DFT results

Calculations on BiMoO4 (P-1) with r²SCAN+rVV10 yield an E_f of -1.8 eV per atom.
Calculations on Ga2MoO6 (P4_2/mnm) with r2SCAN yield an E_f of -2.0 eV per atom.
With r²SCAN+rVV10, we obtain for Mg2Zn2SnWO8 (C2/m) an E_f of -2.1 eV per atom.
With r²SCAN+rVV10, we obtain for BiInBr4 (C2/c) an E_f of -0.8 eV per atom.
With PBEsol, we obtain for MgPd2Ag (Fm-3m) an E_f of -0.4 eV per atom.
Calculations on PrRh2P2 (P4/nmm) with r2SCAN yield an E_f of -1.2 eV per atom.
With r2SCAN, we obtain for Ba2AgAu6 (C2) an E_f of -0.6 eV per atom.
With r2SCAN, we obtain for CdAs2O6 (P-31m) an E_f of -1.4 eV per atom.